AuGa7 (Fm-3m) by PET-OMat-S (machine-learned potential) → formation energy 0.00 eV atom⁻¹
monoclinic MoAgRbO4 (P2_1/m) by r²SCAN → m_h* along a 3.5 m_0, hole effective mass along [010] 17 m_0
orthorhombic Al5Ag4La2 (Immm) by r²SCAN → ρλ along the worst axis 39.5 ×10⁻¹⁶ Ω m²
(O2)Zn2F5 (Cmmm) by r²SCAN → modulus of elasticity in shear 27.1 GPa, Young's modulus 73.5 GPa, Poisson's ratio 0.36, density 4.16 g cm⁻³, bulk modulus 86.0 GPa, A_U 0.47
orthorhombic MnNaK2O4(101) surface (Fddd), K termination above Na by r²SCAN+U → outward displacement of the outermost K atoms relative to the slab centre -0.16 Å
orthorhombic SnLa6P4(100) surface (Cmcm), SnLa6P4 termination above SnLa6P4 by r²SCAN+rVV10 → E_surf 1.30 J/m^2
tetragonal Ni5TiSb (P4/mmm) by r²SCAN → real part of the relative permittivity at 633 nm -14, Im(ε) at 633 nm 31
rhombohedral Ba2CaB2O6 (R-3m), evaluated at temperature T = 300 K by r²SCAN → κ_L along a in a single 100 nm grain 1.3 W/m·K, intragranular κ_lat along the b axis (grain size 100 nm) 1.3 W/m·K, κ_L ∥ c (within one 100 nm grain) 0.91 W/m·K
tetragonal Mn2Zn4Ba2As2Te5(103) surface (I-4m2) by r²SCAN+rVV10 (remark: may be polar) → E_surf 0.69 J/m^2
Ba4CuRe2O12 (C2/m) by r²SCAN → effective density of states in the valence band at 300 K 7.6e+20 cm⁻³, energy offset ΔE to the next same-spin valence band 0.28 eV, absolute VBM↑–VBM↓ separation 0.21 eV
tetragonal ScSrAs (P4/nmm) by r²SCAN+rVV10 → ε″ (interband, 0.5 eV) 12, ε″ (interband, 0.75 eV) 16, ε″ (interband, 1 eV) 12, ε″ (interband, 1.25 eV) 9.5, ε″ (interband, 1.5 eV) 6.3, ε″ (interband, 2 eV) 3.4
orthorhombic LHO (Cmc2_1) by r²SCAN shifted to the HSE06 gap → optical absorption edge at 1 μm⁻¹ (direct transitions only) 5.84 eV, computed offset of the absorption onset above the band gap 0.16 eV, optical absorption edge at 10 μm⁻¹ (direct transitions only) 6.24 eV, absorption coefficient at 589 nm from direct transitions 0.00 per μm, photovoltaic efficiency limit of a 0.5 μm film from direct optical transitions 0.0 %